* orthorhombic Y3P2Se (space group Immm, No. 71): DFT (r2SCAN) absorptive part of the interband relative permittivity at 3 eV 7.4, absorptive part of the interband relative permittivity at 5 eV 8.9